Calculated properties

Task: estimate the r2SCAN + SOC result for holes in Mg(NO3)2·2H2O (P21/c) (remark: The holes are so heavy that they may hop rather than move in bands, which the calculation assumes).
Answer: maximum PF/τ at 300 K 12 ×10¹⁰ W/(m K² s), maximum PF/τ at 600 K 12 ×10¹⁰ W/(m K² s) and maximum PF/τ at 900 K 11 ×10¹⁰ W/(m K² s)

Task: estimate the HSE06 + SOC result for p-type transport in Ti2NiRuSb2 (I-42d, tetragonal).
Answer: maximum PF/τ at 300 K 15 ×10¹⁰ W/(m K² s), maximum PF/τ at 600 K 48 ×10¹⁰ W/(m K² s) and maximum PF/τ at 900 K 74 ×10¹⁰ W/(m K² s)

Q: What does HSE06 + SOC give for conduction electrons in In2TeSe2 (C2/m, monoclinic)?
A: The maximum PF/τ at 300 K is 13 ×10¹⁰ W/(m K² s), the maximum PF/τ at 600 K is 34 ×10¹⁰ W/(m K² s) and the maximum PF/τ at 900 K is 51 ×10¹⁰ W/(m K² s).

Q: What does r2SCAN + SOC give for conduction electrons in SmIrSi3 (I4mm, tetragonal) (remark: The undoped crystal's own electrons and holes change the coefficient by 10 μV/K or more up to 10²¹ per cm³ at 300 K, up to 10²¹ at 600 K and up to 10²¹ at 900 K, and the second set's often at heavier doping and lower temperature too. Those values, of which some even have their sign reversed, hang on the overlap, and on giving electrons and holes the same relaxation time. In the DFT code and without spin-orbit coupling, HSE06 gives these bands no gap)?
A: The maximum PF/τ at 300 K is 0.00020 ×10¹⁰ W/(m K² s).